Simulation summary

Q: What does MACE-MPA-0 (machine-learned potential) give for MoPtNi2 (I-4m2)?
A: The unit-cell volume (Z = 2) is 105.4 Å³ and the volume per atom is 13.18 Å³.

Task: estimate the SCAN+rVV10 result for Sr4In6O12S (I-43m).
Answer: cell volume 1018 Å³ and number of atoms in the cell 46

Task: estimate the DFT-PBEsol result for Pt7Ni2 (P-31m).
Answer: unit-cell volume 127.7 Å³ and number of formula units Z 1

Task: estimate the GFN1-xTB (tight binding) result for PdAg7 (Fm-3m).
Answer: conventional cell volume 592.1 Å³ and number of formula units Z 4

Q: What does DFT-r2SCAN give for Pd4Zn9 (I-42m)?
A: The conventional cell volume (Z = 4) is 744.6 Å³.

Task: estimate the PET-OMAD-S (machine-learned potential) result for HfGeTe (P4/nmm).
Answer: volume of the unit cell (Z = 2) 124.8 Å³

Q: What does DFT-PBEsol give for SrSiN2 (Cmce)?
A: The unit cell volume is 433.7 Å³ and the number of formula units Z is 8.

Q: What does r2SCAN+rVV10 give for SbAsTe2S (P3m1)?
A: The conventional cell volume is 139.6 Å³ and the number of atoms in the cell is 5.

Q: What does r2SCAN+U give for CuMn2F6 (P-1)?
A: The cell volume (9 atoms) is 105.2 Å³.

Q: What does DFT-PBE give for AsTaO4 (Cmmm)?
A: The cell volume is 149.6 Å³ and the number of atoms in the cell is 12.

Q: What does SCAN+rVV10 give for SrAg2PbCl6 (R-3)?
A: The unit cell volume (hexagonal axes, 30 atoms) is 849.3 Å³.

Task: estimate the r2SCAN+rVV10 result for Ba2AsSe5 (Cm).
Answer: unit cell volume (Z = 2) 480.0 Å³

Q: What does DFT-PBEsol give for CuSnBi (R-3m)?
A: The volume of the unit cell (hexagonal axes) is 427.5 Å³, the number of formula units Z is 6 and the volume per atom is 23.75 Å³.

Task: estimate the PBE+U result for CsBe3MnF9 (P-6c2).
Answer: cell volume 427.6 Å³, number of atoms in the cell 28 and volume per atom 15.27 Å³

Q: What does DFT-r2SCAN give for wurtzite aluminum monophosphide (P63mc)?
A: The cell volume (4 atoms) is 81.97 Å³ and the volume per atom is 20.49 Å³.

Q: What does rev-vdW-DF2 give for PbIn2O4 (R-3m)?
A: The conventional cell volume (hexagonal axes, Z = 3) is 343.0 Å³ and the volume per atom is 16.33 Å³.

Task: estimate the PET-MAD-S 1.6 (machine-learned potential) result for InGa2Al4N7 (R3m).
Answer: volume of the unit cell (hexagonal axes) 478.8 Å³ and number of formula units Z 3

Task: estimate the HISS result for MgPb4Se2Te3 (R3m).
Answer: cell volume V (hexagonal axes, 30 atoms) 1208 Å³

Task: estimate the DFT-PBEsol result for WNi5PtCu5 (Cm).
Answer: unit-cell volume 278.5 Å³ and number of formula units Z 2

Q: What does PBE+U give for Eu2Pd2Sn (P4/mbm)?
A: The volume of the unit cell (Z = 2) is 250.7 Å³ and the volume per atom is 25.07 Å³.

Q: What does r2SCAN+rVV10 give for Th2Pd (I4/mcm)?
A: The conventional cell volume is 314.4 Å³ and the number of formula units Z is 4.

Q: What does DFT-r2SCAN give for MgNi2O3(O2) (Cmcm)?
A: The unit cell volume (32 atoms) is 408.0 Å³.

Q: What does DFT-r2SCAN give for PbSrHfS4 (Cmmm)?
A: The cell volume is 720.7 Å³ and the number of atoms in the cell is 28.

Q: What does DFT-r2SCAN give for Zr4SiC2 (Cmcm)?
A: The unit-cell volume (28 atoms) is 453.3 Å³.